DFT results

tetragonal NiTeO4 (I4_1md, no. 109) | r2SCAN+U | total magnetic moment per formula unit: 0.00 μB
orthorhombic AgCo5Al6 (Cmmm, no. 65) | WC (remark: another spin order may be lower) | net moment per formula unit: 2.08 μB
Ga2V2O7 (C2/m) | PBEsol+SOC (remark: another spin order may be lower) | magnetic moment per formula unit: 2.00 μB
Lu2ScAlO6 (P21/c) | r2SCAN0 | magnetic moment per formula unit: 0.00 μB
hexagonal Ti6FeSb2 (P-62m, no. 189) | DFT (PBE) | total spin moment: 0.00 μB/formula unit
monoclinic Li2(BF4)F (C2/m, no. 12) | DFT (r2SCAN) | M_tot: 0.00 μB per formula unit
tetragonal AgPt2F11 (I4/mcm, no. 140) | DFT (r2SCAN) | magnetic moment per formula unit: 2.00 μB
monoclinic AgAlSeS (Cc, no. 9) | r2SCAN+rVV10 | total spin moment: 0.00 μB/formula unit
cubic Fe3Si (triiron silicide) (Pm-3m, no. 221) | DFT (LDA) | magnetic moment: 5.14 μB/formula unit
Fe2Pt7 (Fmmm) | DFT (PBEsol) (remark: another spin order may be lower) | magnetic moment: 8.15 μB per formula unit
PtAlSb (F-43m) | DFT (r2SCAN) | magnetic moment per formula unit: 0.00 μB
monoclinic PtAlCrSe4 (C2/m, no. 12) | r2SCAN+rVV10 (remark: the magnetic order is undecided) | M_tot: 0.29 μB per formula unit
rhombohedral BiRuFe2O6 (R3, no. 146) | DFT (PBEsol) (remark: another spin order may be lower) | net magnetic moment: 1.01 μB/formula unit
trigonal NaLi5Au3Sn3 (P3m1, no. 156) | r2SCAN+rVV10 | magnetic moment: 0.00 μB/formula unit
cubic NpAuPb (F-43m, no. 216) | DFT (r2SCAN) | net magnetic moment: 0.00 μB/formula unit
rhombohedral NaLi5Sb2 (R3m, no. 160) | DFT (r2SCAN) | total magnetic moment: 0.00 μB per formula unit
monoclinic SrV2MoO8 (C2/m, no. 12) | DFT (PBEsol) (remark: doubtful: it relaxed to a cell whose proportions differ from the given one's by over 8%; another spin order may be lower) | magnetic moment: 1.73 μB/formula unit
rhombohedral Ti2CuAl3 (R-3m, no. 166) | DFT (r2SCAN) | net magnetic moment: 1.83 μB/formula unit
tetragonal TiCoPtZn (I-4m2, no. 119) | DFT (PBEsol) | M_tot: 0.00 μB per formula unit
monoclinic LiNbN2 (C2/c, no. 15) | r2SCAN+rVV10 | net magnetic moment per f.u.: 0.00 μ_B
tetragonal Ag2ZnSiSe4 (I-4, no. 82) | HSE06+D3 | magnetic moment: 0.00 μB/formula unit
orthorhombic KBa2UO5 (Immm, no. 71) | r2SCAN+U | total spin moment: 0.00 μB per formula unit
monoclinic MnAlZrO5 (P2_1/c, no. 14) | r2SCAN+U | total spin moment: 0.00 μB per formula unit
ScInTe3 (Fddd) | r2SCAN+rVV10 | total spin moment: 0.00 μB per formula unit